Computed values

We ran r²SCAN on CsRbTiO3 [C2/c, monoclinic] and found that its energy above hull is 43 meV/atom, its cohesive energy is 5.02 eV/atom and its density is 4.50 g/cm³.